Calculated properties

Calculations on BiScO3 (space group Cc) with PBEsol yield a cell volume of 539.1 Å³ and a number of formula units Z of 8.

Calculations on cubic cesium cadmium trichloride with r²SCAN yield a cell volume (Z = 1) of 145.5 Å³.

With SevenNet-l3i5 (machine-learned potential), we obtain for Al6NiRh3Ru2 (space group Pmmm) a cell volume of 159.7 Å³ and a number of formula units Z of 1.

With PET-OMat-S (machine-learned potential), we obtain for Sc8C2BiPb3 (space group Amm2) a cell volume (Z = 2) of 615.5 Å³.

Calculations on Ti2Ag4Ni2B (space group I4/mmm) with SevenNet-l3i5 (machine-learned potential) yield a cell volume of 270.7 Å³ and a number of formula units Z of 2.

Calculations on CoFe7 (space group Im-3m) with PBEsol yield a cell volume of 174.4 Å³ and a number of formula units Z of 2.

Calculations on Sn5Ru8Nb3Sr2K (space group P4/mmm) with r²SCAN yield a cell volume (Z = 1) of 420.3 Å³ and a volume per atom of 22.12 Å³.

With r²SCAN, we obtain for ZnAgCu2 (space group P4/mmm) a cell volume of 53.66 Å³, a number of formula units Z of 1 and a volume per atom of 13.41 Å³.

With r²SCAN, we obtain for La3Ru8P8 (space group P4/mmm) a cell volume of 350.2 Å³ and a number of formula units Z of 1.

Calculations on Sn5S6 (space group C2/m) with r²SCAN yield a cell volume (Z = 2) of 588.9 Å³.

With r²SCAN+rVV10, we obtain for Sn5C6Te3 (space group P3m1) a cell volume of 332.1 Å³ and a number of formula units Z of 1.

With r²SCAN+U+rVV10, we obtain for TlSn2VBr8 (space group P-1) a cell volume (Z = 1) of 375.2 Å³.

Calculations on B2 rhodium aluminide with PBE yield a cell volume (2 atoms) of 27.02 Å³ and a volume per atom of 13.51 Å³.

Calculations on PbFe3Si2 (space group P-6m2) with MACE-MPA-0 (machine-learned potential) yield a cell volume of 94.39 Å³, a number of formula units Z of 1 and a volume per atom of 15.73 Å³.

With PBEsol, we obtain for WNb3 (space group Immm) a cell volume (8 atoms) of 135.8 Å³.

With LDA, we obtain for CdMn4Nb (space group F-43m) (remark: doubtful) a cell volume of 300.4 Å³ and a number of formula units Z of 4.

With HSE06, we obtain for Ca6Se3TeS2 (space group C2/m) a cell volume (Z = 2) of 629.4 Å³.

With MACE-MPA-0 (machine-learned potential), we obtain for Ni3Y2S2 (space group R-3m) a cell volume (hexagonal axes, 21 atoms) of 367.7 Å³ and a volume per atom of 17.51 Å³.

Calculations on ScGd2O2 (space group I4/mmm) with PBEsol yield a cell volume (10 atoms) of 228.4 Å³.

With PBE, we obtain for SnZrBa2O6 (space group P4/mmm) a cell volume of 148.6 Å³ and a number of atoms in the cell of 10.

With PBEsol, at 300 K with vibrations, on the crystal relaxed again in that, we obtain for karrooite (magnesium dititanate) (space group Cmcm) a cell volume of 365.8 Å³ and a number of formula units Z of 4.

Calculations on L10 PdCo with MACE-MPA-0 (machine-learned potential) yield a cell volume of 26.82 Å³, a number of formula units Z of 1 and a volume per atom of 13.41 Å³.

Calculations on Ga3Ru3Co2 (space group R3m) with r²SCAN yield a cell volume (hexagonal axes) of 314.4 Å³ and a number of atoms in the cell of 24.

With LDA, we obtain for NiCo2RuGe2 (space group P3m1) a cell volume (Z = 1) of 69.18 Å³.